First-principles data

NdCoGe (space group P4/nmm) / r2SCAN meta-GGA / interband ε2 (3 eV) 11 / interband ε2 (5 eV) 11
ScTiPt2Cu2Al2 (space group P-4m2) / r2SCAN meta-GGA / interband ε2 (3 eV) 11 / interband ε2 (5 eV) 13
hexagonal Y3IrAgAuIn3 (space group P-6) / r2SCAN meta-GGA / interband ε2 (3 eV) 16 / interband ε2 (5 eV) 5.9
Ca4Pd2Au5 (space group P2/m) / r2SCAN meta-GGA / interband ε2 (0.5 eV) 50 / interband ε2 (0.75 eV) 37 / interband ε2 (1 eV) 17 / interband ε2 (1.25 eV) 15 / interband ε2 (1.5 eV) 14 / interband ε2 (2 eV) 10